Within r2SCAN+rVV10, the lead oxide PbO (Cmcm, #63) is found to have a hull distance of 53 meV/atom, an atomization energy per atom of 4.19 eV/atom, a density ρ of 9.70 g/cm³ and a ΔHf (incl. SOC) of -1.095 eV/atom. Measurements on PbO (phase not stated) find a cohesive energy of 662 kJ/mol (heats of formation), a density of 9.4 g/cm³ and a formation enthalpy of -217.32 kJ/mol (298.15 K).